Crystal & Theory & Remark & out-of-plane static ε_r of the film \\
\hline
tetragonal LaOBr(001) grown on rutile-type IrO2(110) & r²SCAN+rVV10 & this method missed its lab check & 11.1 \\
P21/c La2Si2O7(001) on Fm-3m Al(100) & r²SCAN+rVV10 & this method missed its lab check & 10.7 \\
ferroelectric orthorhombic HfO2(100) grown on body-centered cubic Mo(100) & r²SCAN+rVV10 & this method missed its lab check & 18.5 \\
orthorhombic Si2CN4(100) grown on face-centered cubic Rh(111) & r²SCAN+rVV10 & this method missed its lab check & 5.12 \\
trigonal GeO2(10-10) grown on face-centered cubic Al(111) & r²SCAN+rVV10 & this method missed its lab check & 6.47 \\